Computed values

## Ce1 Np2 S6 U3 in C2/m
r2SCAN results
average volume per atom: 22.4 A^3/atom

## Ag1 Al4 Ba1 Si2 in R3̄m
PBEsol results
shear modulus: 34 GPa
Young's modulus (Y): 87 GPa